{"formula": "Li10Zn4O9", "sg": "P4_2/nmc, tetragonal", "xc": "r2SCAN meta-GGA", "density [g/cm³]": 3.65, "energy above competing phases [meV/atom]": -5, "cohesive energy [eV/atom]": 3.94}
{"formula": "TaWPd2", "sg": "P4mm, tetragonal", "xc": "HSE06 hybrid DFT", "computed band gap [eV]": 0.0}
{"formula": "La2Ni3RuAs4", "sg": "P-4m2, tetragonal", "xc": "r2SCAN meta-GGA", "nearest neighbours (Ni–As) [Å]": 2.39, "nearest neighbours (Ru–As) [Å]": 2.49, "nearest neighbours (La–As) [Å]": 3.18}
{"formula": "CrPaS4", "sg": "C2/c, monoclinic", "xc": "r2SCAN meta-GGA", "hole mass (normal to the ab plane) [m_e]": 1.9, "hole mass (along b) [m_e]": 2.3, "hole mass (along a) [m_e]": 2.6}
{"formula": "MnPd5", "sg": "P-62m", "case": "(10-10) surface, ending in 2 Pd over MnPd", "xc": "r2SCAN meta-GGA", "tensile surface stress averaged over directions [N/m]": 1.7}
{"formula": "MgAlB4", "sg": "P6/mmm, hexagonal", "case": "(0001) slab", "xc": "r2SCAN meta-GGA", "work function [eV]": 4.0}
{"formula": "hexagonal monocalcium aluminate", "case": "(0001) slab", "xc": "r2SCAN meta-GGA", "surface energy [J/m²]": 1.5}
{"formula": "La3RhPd2Sn3", "sg": "P-62m", "xc": "r2SCAN meta-GGA", "wavelength (dip in reflectance) [nm]": 410, "reflectance (dip in reflectance) [%]": 44}